Computed values

monoclinic Au₃GaSn [P2₁/m]
functional: HSE12s+SOC
calculated VBM–CBM gap: 0.00 eV